DFT results

* AlCr3Se8Zn2 (No. 166): r2SCAN meta-GGA rms displacement of Se along c at 298 K 0.081 Å, r.m.s. amplitude of thermal vibration of Se transverse to the c-axis at T = 298 K 0.082 Å
* AlInPd2Pt2Ti2 (No. 115): MACE-MPA-0 (machine-learned potential) (remark: doubtful: it relaxed to a cell whose proportions differ from the given one's by over 8%) formation energy from the elements -0.8 eV per atom
* Co4SbSc5 (No. 123), nonmagnetic calculation: DFT (PBEsol) mean atomic volume 16 A^3/atom
* BaCaCdSb2 (No. 36): r²SCAN+rVV10 elastic constant C11 88.2 GPa, elastic constant C12 35.5 GPa, elastic constant C13 19.0 GPa, elastic constant C22 70.0 GPa, elastic constant C23 16.1 GPa, elastic constant C33 62.9 GPa
* LaLiO2 (No. 14), hole transport: r²SCAN + SOC thermoelectric power at 300 K and a carrier density of 1e+18 cm⁻³ 647 μV K⁻¹, thermoelectric power at 300 K and a carrier density of 1e+19 cm⁻³ 449 μV K⁻¹, thermoelectric power at 300 K and a carrier density of 1e+20 cm⁻³ 256 μV K⁻¹, thermoelectric power at 300 K and a carrier density of 1e+21 cm⁻³ 96 μV K⁻¹
* SrTiO3(100) on WS2(0001): r²SCAN+rVV10 work per unit area to separate the interface into two free surfaces 0.467 J/m^2, minimum interfacial distance 2.83 Å, dipole-induced potential shift at the interface 0.236 eV
* Mg2Pd2Sn2Sr (No. 166): r2SCAN meta-GGA bulk modulus B 60 GPa
* La3Si (No. 86), (101) surface: DFT (PBEsol) E_vac − EF 2.9 eV